Simulation summary

Fe2Se3 in No. 44 was studied in DFT-r2SCAN, where its enthalpy of formation equals -0.31 eV per atom.
GaB2As2Sb in I-4m2 was studied in HSE06@PBE, where its calculated VBM–CBM gap equals 0.91 eV.
NbS2Br2 in No. 12 was studied in r2SCAN+rVV10, where its hole effective mass in the heaviest direction equals 10.1 m₀, its energy separation to the next band at the valence band maximum equals 1.07 eV, its smallest vertical gap to the next band up among states near the conduction band edge equals 0.48 eV, its minimum splitting between the top two valence bands near the VBM equals 0.73 eV, its electron mass m_n* along the lightest direction parallel to the layers equals 0.79 m₀ and its in-plane electron mass anisotropy m*_max/m*_min equals 1.7.
AlGaCl4 in No. 52 was studied in DFT-HSE06, where its calculated VBM–CBM gap equals 5.31 eV.